Q: What does DFT (r2SCAN) give for AgBiF5 (C2/c)?
A: The nearest neighbours (Ag–F) is 2.06 Å and the nearest neighbours (Bi–F) is 2.20 Å.

Q: What does DFT (r2SCAN) give for HfZrSnC (P6_3mc)?
A: The nearest neighbours (Hf–C) is 2.27 Å, the nearest neighbours (Zr–C) is 2.32 Å and the nearest neighbours (Hf–Sn) is 3.07 Å.

Q: What does r²SCAN+rVV10 give for C12H6HgI2N2O2 (Cc)?
A: The nearest neighbours (C–H) is 1.08 Å, the nearest neighbours (C–O) is 1.21 Å, the nearest neighbours (C–N) is 1.33 Å, the nearest neighbours (C–C) is 1.38 Å, the nearest neighbours (Hg–N) is 2.42 Å and the nearest neighbours (Hg–I) is 2.69 Å.

Task: estimate the DFT (r2SCAN) result for NaPu3S4 (Cmmm).
Answer: nearest neighbours (Pu–S) 2.83 Å and nearest neighbours (Na–S) 2.85 Å